Simulation summary

At the DFT-r2SCAN level, monoclinic GaNiMg₄ (No. 15) shows an absorption of a small sphere in water (400 to 700 nm) of 12 μm²/μm³ and an absorption of a small sphere in water (700 to 1350 nm) of 3.1 μm²/μm³.